DFT results

At the DFT-HSE06 level, CaInVF6 (P312) (+1% uniaxial strain along [0001]) shows a ⟨ε<sub>⊥</sub>⟩ of -0.186 %.
According to DFT-r2SCAN, Pd5SnPb (P4/mmm) (-1% uniaxial strain along [001]) has a ⟨ε<sub>⊥</sub>⟩ of 0.412 %.